* Ca8Rh2Pd intermetallic (space group #8): r²SCAN ħω_p 2.58 eV, root-mean-square Fermi velocity 3.51 ×10⁵ m/s, figure of merit ρ0λ 27.2 ×10⁻¹⁶ Ω m², lowest free-carrier plasma energy 2.26 eV, maximum Drude plasma frequency 2.96 eV, ρ0λ along the best axis 21.7 ×10⁻¹⁶ Ω m²
* LaY2Ge4 (lanthanum yttrium germanide) (space group #71): r²SCAN ħω_p 2.99 eV, root-mean-square Fermi velocity 4.56 ×10⁵ m/s, figure of merit ρ0λ 28.8 ×10⁻¹⁶ Ω m², lowest free-carrier plasma energy 2.01 eV, maximum Drude plasma frequency 3.85 eV, ρ0λ along the best axis 17.7 ×10⁻¹⁶ Ω m²
* Mn4InSnC2 (manganese indium tin carbide) (space group #187): r²SCAN ħω_p 3.20 eV, root-mean-square Fermi velocity 3.78 ×10⁵ m/s, figure of merit ρ0λ 21.5 ×10⁻¹⁶ Ω m², lowest free-carrier plasma energy 1.26 eV, maximum Drude plasma frequency 3.81 eV, ρ0λ along the best axis 15.6 ×10⁻¹⁶ Ω m²
* BaSr2InO (space group P4/mmm): r2SCAN+rVV10 ħω_p 2.00 eV, root-mean-square Fermi velocity 2.89 ×10⁵ m/s, figure of merit ρ0λ 40.4 ×10⁻¹⁶ Ω m², lowest free-carrier plasma energy 1.92 eV, maximum Drude plasma frequency 2.04 eV, ρ0λ along the best axis 36.7 ×10⁻¹⁶ Ω m²
* B2 InLa: r²SCAN ħω_p 3.18 eV, root-mean-square Fermi velocity 5.31 ×10⁵ m/s, figure of merit ρ0λ 32.1 ×10⁻¹⁶ Ω m²
* Au2Sn intermetallic (space group #62): r²SCAN ħω_p 6.16 eV, root-mean-square Fermi velocity 9.17 ×10⁵ m/s, figure of merit ρ0λ 12.7 ×10⁻¹⁶ Ω m², lowest free-carrier plasma energy 6.01 eV, maximum Drude plasma frequency 6.29 eV, ρ0λ along the best axis 12.4 ×10⁻¹⁶ Ω m²
* D022 VAl3 (space group I4/mmm): r²SCAN ħω_p 1.16 eV, root-mean-square Fermi velocity 1.95 ×10⁵ m/s, figure of merit ρ0λ 89.4 ×10⁻¹⁶ Ω m², lowest free-carrier plasma energy 1.09 eV, maximum Drude plasma frequency 1.29 eV, ρ0λ along the best axis 66.9 ×10⁻¹⁶ Ω m²
* V4GaN2S (space group #187): r²SCAN ħω_p 2.08 eV, root-mean-square Fermi velocity 1.58 ×10⁵ m/s, figure of merit ρ0λ 21.3 ×10⁻¹⁶ Ω m², lowest free-carrier plasma energy 0.63 eV, maximum Drude plasma frequency 2.50 eV, ρ0λ along the best axis 14.5 ×10⁻¹⁶ Ω m²
* SrMnC (strontium manganese carbide) (space group #129): r2SCAN+rVV10 ħω_p 2.21 eV, root-mean-square Fermi velocity 3.83 ×10⁵ m/s, figure of merit ρ0λ 39.5 ×10⁻¹⁶ Ω m², lowest free-carrier plasma energy 0.46 eV, maximum Drude plasma frequency 2.69 eV, ρ0λ along the best axis 26.9 ×10⁻¹⁶ Ω m²
* YGa5Al (space group P4/mmm): r²SCAN ħω_p 7.02 eV, root-mean-square Fermi velocity 10.4 ×10⁵ m/s, figure of merit ρ0λ 10.9 ×10⁻¹⁶ Ω m², lowest free-carrier plasma energy 6.86 eV, maximum Drude plasma frequency 7.34 eV, ρ0λ along the best axis 9.69 ×10⁻¹⁶ Ω m²
* Po2Se3 (space group #12): r2SCAN+rVV10 ħω_p 4.01 eV, root-mean-square Fermi velocity 7.90 ×10⁵ m/s, figure of merit ρ0λ 26.2 ×10⁻¹⁶ Ω m², lowest free-carrier plasma energy 1.19 eV, maximum Drude plasma frequency 5.88 eV, ρ0λ along the best axis 13.2 ×10⁻¹⁶ Ω m²
* Ba2Pd6AuBi (space group R-3): r²SCAN ħω_p 1.53 eV, root-mean-square Fermi velocity 3.07 ×10⁵ m/s, figure of merit ρ0λ 73.8 ×10⁻¹⁶ Ω m², lowest free-carrier plasma energy 1.25 eV, maximum Drude plasma frequency 1.65 eV, ρ0λ along the best axis 67.4 ×10⁻¹⁶ Ω m²
* NbW2Mo intermetallic (space group #216): r²SCAN ħω_p 7.00 eV, root-mean-square Fermi velocity 8.05 ×10⁵ m/s, figure of merit ρ0λ 8.92 ×10⁻¹⁶ Ω m²
* Sr3Fe2PtO9 (strontium iron platinum oxide) (space group #164): r2SCAN+U ħω_p 1.93 eV, root-mean-square Fermi velocity 2.12 ×10⁵ m/s, figure of merit ρ0λ 31.8 ×10⁻¹⁶ Ω m², lowest free-carrier plasma energy 1.42 eV, maximum Drude plasma frequency 2.14 eV, ρ0λ along the best axis 25.8 ×10⁻¹⁶ Ω m²
* TiVB2 (titanium vanadium boride) (space group #38): r²SCAN ħω_p 4.50 eV, root-mean-square Fermi velocity 3.98 ×10⁵ m/s, figure of merit ρ0λ 10.2 ×10⁻¹⁶ Ω m², lowest free-carrier plasma energy 3.60 eV, maximum Drude plasma frequency 5.90 eV, ρ0λ along the best axis 6.18 ×10⁻¹⁶ Ω m²
* HfNiON (space group #11): r²SCAN ħω_p 1.89 eV, root-mean-square Fermi velocity 2.35 ×10⁵ m/s, figure of merit ρ0λ 35.6 ×10⁻¹⁶ Ω m², lowest free-carrier plasma energy 0.62 eV, maximum Drude plasma frequency 2.36 eV, ρ0λ along the best axis 22.0 ×10⁻¹⁶ Ω m²
* WFeB (tungsten iron boride) (space group #189): r²SCAN ħω_p 2.37 eV, root-mean-square Fermi velocity 2.48 ×10⁵ m/s, figure of merit ρ0λ 23.0 ×10⁻¹⁶ Ω m², lowest free-carrier plasma energy 1.77 eV, maximum Drude plasma frequency 3.25 eV, ρ0λ along the best axis 13.0 ×10⁻¹⁶ Ω m²
* Ca3AgGe3 (calcium silver germanide) (space group #63): r²SCAN ħω_p 2.56 eV, root-mean-square Fermi velocity 6.30 ×10⁵ m/s, figure of merit ρ0λ 47.7 ×10⁻¹⁶ Ω m², lowest free-carrier plasma energy 0.69 eV, maximum Drude plasma frequency 3.87 eV, ρ0λ along the best axis 20.8 ×10⁻¹⁶ Ω m²
* V2W4Mo3 intermetallic (space group #164): r²SCAN ħω_p 6.47 eV, root-mean-square Fermi velocity 7.53 ×10⁵ m/s, figure of merit ρ0λ 9.48 ×10⁻¹⁶ Ω m², lowest free-carrier plasma energy 6.22 eV, maximum Drude plasma frequency 6.60 eV, ρ0λ along the best axis 9.27 ×10⁻¹⁶ Ω m²
* ZnHf4C2N (space group #166): r²SCAN ħω_p 3.11 eV, root-mean-square Fermi velocity 4.91 ×10⁵ m/s, figure of merit ρ0λ 26.1 ×10⁻¹⁶ Ω m², lowest free-carrier plasma energy 2.49 eV, maximum Drude plasma frequency 3.37 eV, ρ0λ along the best axis 22.4 ×10⁻¹⁶ Ω m²
* TlMn2Se4 (thallium manganese selenide) (space group #10): r2SCAN+rVV10 ħω_p 2.26 eV, root-mean-square Fermi velocity 3.44 ×10⁵ m/s, figure of merit ρ0λ 36.7 ×10⁻¹⁶ Ω m², lowest free-carrier plasma energy 1.84 eV, maximum Drude plasma frequency 2.60 eV, ρ0λ along the best axis 29.5 ×10⁻¹⁶ Ω m²
* Ti3Mo2Au (space group P4/mmm): r²SCAN ħω_p 4.48 eV, root-mean-square Fermi velocity 3.67 ×10⁵ m/s, figure of merit ρ0λ 9.60 ×10⁻¹⁶ Ω m², lowest free-carrier plasma energy 3.43 eV, maximum Drude plasma frequency 4.93 eV, ρ0λ along the best axis 8.02 ×10⁻¹⁶ Ω m²
* TiNbIn intermetallic (space group #194): r²SCAN ħω_p 3.04 eV, root-mean-square Fermi velocity 3.69 ×10⁵ m/s, figure of merit ρ0λ 21.0 ×10⁻¹⁶ Ω m², lowest free-carrier plasma energy 2.65 eV, maximum Drude plasma frequency 3.69 eV, ρ0λ along the best axis 13.9 ×10⁻¹⁶ Ω m²
* CrCoRuSi (chromium cobalt ruthenium silicide) (space group #216): r²SCAN ħω_p 2.60 eV, root-mean-square Fermi velocity 2.54 ×10⁵ m/s, figure of merit ρ0λ 19.4 ×10⁻¹⁶ Ω m², spin polarisation of the current 100 %
* BaTbMn2O5 (space group P4/nmm): r2SCAN+U ħω_p 1.02 eV, root-mean-square Fermi velocity 2.59 ×10⁵ m/s, figure of merit ρ0λ 128 ×10⁻¹⁶ Ω m², lowest free-carrier plasma energy 0.06 eV, maximum Drude plasma frequency 1.25 eV, ρ0λ along the best axis 85.4 ×10⁻¹⁶ Ω m²
* VCrFeGe (vanadium chromium iron germanide) (space group #216): r²SCAN ħω_p 2.76 eV, root-mean-square Fermi velocity 2.65 ×10⁵ m/s, figure of merit ρ0λ 18.1 ×10⁻¹⁶ Ω m², spin polarisation of the current -100 %
* ordered EuNi2Ge0.5Si1.5 (space group #99): r²SCAN ħω_p 3.65 eV, root-mean-square Fermi velocity 3.05 ×10⁵ m/s, figure of merit ρ0λ 12.5 ×10⁻¹⁶ Ω m², lowest free-carrier plasma energy 2.99 eV, maximum Drude plasma frequency 3.94 eV, ρ0λ along the best axis 10.9 ×10⁻¹⁶ Ω m²
* MgTi4S8 (space group R-3m): r²SCAN ħω_p 2.15 eV, root-mean-square Fermi velocity 2.89 ×10⁵ m/s, figure of merit ρ0λ 32.3 ×10⁻¹⁶ Ω m², lowest free-carrier plasma energy 1.95 eV, maximum Drude plasma frequency 2.51 eV, ρ0λ along the best axis 24.1 ×10⁻¹⁶ Ω m²
* ordered Ba0.5Sr1.5Ir (space group #12): r2SCAN+rVV10 ħω_p 1.70 eV, root-mean-square Fermi velocity 2.56 ×10⁵ m/s, figure of merit ρ0λ 46.7 ×10⁻¹⁶ Ω m², lowest free-carrier plasma energy 1.38 eV, maximum Drude plasma frequency 2.02 eV, ρ0λ along the best axis 33.6 ×10⁻¹⁶ Ω m²
* Ni2CoGe (nickel cobalt germanide) (space group #139): r²SCAN ħω_p 3.52 eV, root-mean-square Fermi velocity 2.70 ×10⁵ m/s, figure of merit ρ0λ 14.2 ×10⁻¹⁶ Ω m², lowest free-carrier plasma energy 3.38 eV, maximum Drude plasma frequency 3.59 eV, ρ0λ along the best axis 13.5 ×10⁻¹⁶ Ω m²
* SrMg2Ga (space group P4/nmm): r²SCAN ħω_p 3.84 eV, root-mean-square Fermi velocity 5.76 ×10⁵ m/s, figure of merit ρ0λ 20.7 ×10⁻¹⁶ Ω m², lowest free-carrier plasma energy 1.92 eV, maximum Drude plasma frequency 4.51 eV, ρ0λ along the best axis 15.3 ×10⁻¹⁶ Ω m²
* Sc4AuGaO (scandium gold gallium oxide) (space group #63): r²SCAN ħω_p 1.22 eV, root-mean-square Fermi velocity 1.91 ×10⁵ m/s, figure of merit ρ0λ 77.0 ×10⁻¹⁶ Ω m², lowest free-carrier plasma energy 1.01 eV, maximum Drude plasma frequency 1.32 eV, ρ0λ along the best axis 72.9 ×10⁻¹⁶ Ω m²